{"formula": "P41212 TeO2(101) on Fm-3m Ag(111)", "xc": "r²SCAN+rVV10", "remark": "this method missed its lab check", "static permittivity of the film's bulk crystal along the normal": 21.9, "electronic permittivity of the film's bulk crystal along the normal": 5.22}
{"formula": "Zr₃GeO₈ (101) on a TiAl (101) substrate", "xc": "r²SCAN+rVV10", "remark": "this method missed its lab check", "static permittivity of the film's bulk crystal along the normal": 24.4, "electronic permittivity of the film's bulk crystal along the normal": 4.86}